Compound & Symmetry & Method & Remark & Total magnetic moment per formula unit [Bohr magnetons] \\
\hline
Ru$_4$Nb$_3$Zr & No. 229 & DFT (PBE) & - & 0.00 \\
Ta2CrMn3 & R-3m & DFT (r2SCAN) & - & 4.53 \\
AlFeLiH$_6$ & No. 146 & DFT (r2SCAN) & - & 0.00 \\
eskolaite (Cr$_2$O$_3$) & - & r2SCAN+U & - & 0.00 \\
Li4Ir7As6 & Im-3m & DFT (r2SCAN) & - & 0.00 \\
CoTi$_2$Ge & No. 216 & WC & another spin order may be lower & 2.84 \\
SnGaFe$_2$Mn$_4$ & No. 47 & vdW-DF-cx & another spin order may be lower & 11.63 \\
Ru$_2$PbSrO$_6$ & No. 31 & hybrid DFT (HSE06) & another spin order may be lower & 4.0 \\
AsCl$_6$ & No. 12 & r2SCAN+D4 & - & 0.00 \\
La2Zn7 & Cmcm & DFT (PBE) & - & 0.00 \\
WCsF$_7$ & No. 205 & r2SCAN+U & - & 0.00 \\
RhBaAsF & No. 129 & DFT (PBE) & - & 0.00 \\
GeSe & No. 166 & r2SCAN+D4 & - & 0.00 \\
Mn2FeCo & P4mm & DFT (PBE) & - & 6.81 \\
ScTlS$_2$ & No. 194 & DFT (r2SCAN) & - & 0.00 \\
Sc$_6$C$_3$Se$_2$ & No. 12 & DFT (LDA) & - & 0.00 \\